Calculated properties

* Zn4S3O (P-43m, no. 215): DFT-PBEsol VRH shear modulus G 34.88 GPa, E_VRH 92.64 GPa, largest normal-mode wavenumber at the simulation cell's Brillouin-zone center 395.9 cm⁻¹, ΔH_mix relative to ZnS (F-43m) and ZnO (F-43m) 68.16 meV per atom, Voigt-Reuss-Hill Poisson ratio ν_VRH 0.328, aggregate compressional wave velocity V_P 5.492 km s⁻¹
* LaRuC (P4/nmm, no. 129): DFT-PBEsol (ρλ)_ab 12.97 10⁻¹⁶ Ω m², ρλ along the c-axis 11.83 10⁻¹⁶ Ω m², Voigt-Reuss-Hill Poisson ratio ν_VRH 0.270, aggregate compressional wave velocity V_P 3.845 km s⁻¹, transverse wave speed c_T in a polycrystalline solid 2.159 km s⁻¹, Debye temperature Θ_D from the average sound velocity 268.9 K